Calculated properties

Ti4IrPt3Ge4 [P-43m] | r²SCAN | D_calc: 9.96 g/cm3 | ΔE vs. competing phases: 8 meV per atom | crystal binding energy relative to isolated atoms: 5.79 eV/atom | DOS(EF): 0.67 per eV per atom
Ca₂SnTe₃ [P-3m1] | LDA | atomic volume: 30.3 Å^3/atom
CuPd₂Pt [Cmmm] | MS2 | DOS within ~0.2 eV of EF: 0.913 states/eV per atom | average band velocity magnitude at EF: 4.089 10⁵ m/s
AlAsCdSe [R3m], Li_Cd | r²SCAN+rVV10 with HSE06 band edges (remark: further charges may be stable) | emission linewidth at 300 K for electron capture by the 0 charge state: 0.42 eV
MgO, nearest-neighbor Sc_Mg–Vac_O pair | r²SCAN | binding energy (Sc_Mg• + Vac_O•• -> (Sc_Mg-Vac_O)•••, isolated defects minus complex): -1.26 eV | binding energy (Sc_Mg• + Vac_O• -> (Sc_Mg-Vac_O)••, isolated defects minus complex): -0.62 eV | binding energy (Sc_Mg• + Vac_O× -> (Sc_Mg-Vac_O)•, isolated defects minus complex): 0.01 eV | binding energy (Sc_Mg× + Vac_O× -> (Sc_Mg-Vac_O)×, isolated defects minus complex): 0.64 eV
As₄GeSiZn₂ [I-4] | r²SCAN (remark: signs depend on the cell's orientation) | piezoelectric modulus e14: -0.07 C/m² | piezoelectric modulus e15: 0.01 C/m² | piezoelectric modulus e31: -0.02 C/m² | piezoelectric modulus e36: -0.16 C/m²
Br₁₂PdSc₇ [R-3] | r²SCAN+rVV10 | E_hull: 12 meV per atom | crystal binding energy relative to isolated atoms: 4.27 eV/atom | D_calc: 4.34 g/cm3
CuGa₂Ti₂ [P4/mbm] | r²SCAN | Cu quadrupolar coupling magnitude: 10.2 MHz | Cu NQR frequency ν_NQR (highest line): 5.09 MHz | main component Vzz of the EFG tensor at Ga: -5.51 ×10²¹ V/m² | quadrupole asymmetry parameter for gallium: 0.08 | Ga quadrupolar coupling magnitude: 22.8 MHz | Ga NQR frequency ν_NQR (highest line): 11.4 MHz
FeGeO₃ clinopyroxene [C2/c] | r²SCAN+U | normalized volume derivative of the magnetic moment, (V/M)(dM/dV): 0.02 | modulus of hydrostatic compression: 119 GPa; vs expt.: FeGeO3 (phase not stated): bulk modulus = 90 GPa
InTi₃ [Pm-3n] | r²SCAN | bare intraband plasma frequency ħω_p: 2.01 eV | lowest-energy plasmon: 16.08 eV | negative of the ratio of the real to the imaginary part of the permittivity at 633 nm: 0.28 | αs (opaque sample): 40 % | light transmittance τv of a 10 nm layer: 25 % | avg. Im ε_inter for λ from 800 to 2500 nm: 47
Au₄InMg₅ [P4/mmm] | r²SCAN | electronic density of states N(EF) with SO coupling: 0.28 per eV per atom
MoSi [P213] | r²SCAN | formation energy: -0.32 eV/atom